DFT results

* RbKAl₂O₄ (Pbca): r2SCAN meta-GGA modulus of rigidity (G) 43 GPa, E-modulus 108 GPa
* LiAt (Fm3̄m): r2SCAN meta-GGA modulus of rigidity (G) 12 GPa, E-modulus 29 GPa
* ZrSe (Pnma): r2SCAN meta-GGA modulus of rigidity (G) 62.4 GPa, E-modulus 158 GPa, lateral contraction ratio ν 0.27, density 6.88 g/cm³, bulk modulus B 111 GPa, universal anisotropy index A^U 0.96
* NiGeAsO₆ (P3̄1c): r2SCAN+U modulus of rigidity (G) 74.2 GPa, E-modulus 195 GPa, lateral contraction ratio ν 0.31, density 5.76 g/cm³, bulk modulus B 168 GPa, universal anisotropy index A^U 1.2
* Ba2NbMoO6 (I41/amd): r2SCAN meta-GGA modulus of rigidity (G) 102 GPa, E-modulus 255 GPa
* TlTmTe₂ (R3̄m): r2SCAN+rVV10 modulus of rigidity (G) 23.0 GPa, E-modulus 57.3 GPa, lateral contraction ratio ν 0.25, density 7.85 g/cm³, bulk modulus B 37.5 GPa, universal anisotropy index A^U 1.3 [expt.: density 7.58 g/cm³ (α-NaFeO2 type, X-ray density)]
* BaSbF (P2₁/m): r2SCAN+rVV10 modulus of rigidity (G) 19.0 GPa, E-modulus 49.9 GPa, lateral contraction ratio ν 0.31, density 5.35 g/cm³, bulk modulus B 43.4 GPa, universal anisotropy index A^U 0.75
* La2YMg3 (P4/mmm): r2SCAN meta-GGA modulus of rigidity (G) 20.8 GPa, E-modulus 52.4 GPa, lateral contraction ratio ν 0.26, density 4.04 g/cm³, bulk modulus B 36.6 GPa, universal anisotropy index A^U 3.6
* Y₃Zn₈Ga₃ (Immm): r2SCAN meta-GGA modulus of rigidity (G) 55.8 GPa, E-modulus 137 GPa, lateral contraction ratio ν 0.23, density 6.67 g/cm³, bulk modulus B 83.7 GPa, universal anisotropy index A^U 0.19
* CaAuCd (Pnma): r2SCAN meta-GGA modulus of rigidity (G) 22.7 GPa, E-modulus 60.5 GPa, lateral contraction ratio ν 0.33, density 8.22 g/cm³, bulk modulus B 60.8 GPa, universal anisotropy index A^U 0.60
* Pd₅AuIn₂ (I4/mmm): r2SCAN meta-GGA modulus of rigidity (G) 51.9 GPa, E-modulus 140 GPa, lateral contraction ratio ν 0.35, density 12.2 g/cm³, bulk modulus B 158 GPa, universal anisotropy index A^U 0.76
* Ba₂Ag₂TeSe₂ (C2/m): r2SCAN+rVV10 modulus of rigidity (G) 16.6 GPa, E-modulus 43.6 GPa, lateral contraction ratio ν 0.32, density 5.81 g/cm³, bulk modulus B 39.5 GPa, universal anisotropy index A^U 1.1